Experimentally, PbSe (Fm-3m) has a smallest direct gap of 0.29 eV (rocksalt, 300 K). When rock-salt PbSe (Fm-3m) is calculated with HSE06, the calculated lowest direct bandgap is 0.715 eV.
We ran r²SCAN+rVV10 on Cd3AsI3 (Cm) and found that its ρ is 5.14 g/cm³, its decomposition energy (negative if stable) is 22 meV atom⁻¹ and its E_coh per atom is 2.12 eV per atom.
When KRhO3 (Pm-3m) is calculated with r2SCAN, the atomic volume is 12.0 A^3/atom.
Measurements on LiCl (Fm-3m) find a bulk modulus of 29.8 GPa (rocksalt, 293 K). We ran PBE on rock-salt LiCl (Fm-3m) and found that its bulk elastic modulus is 32 GPa.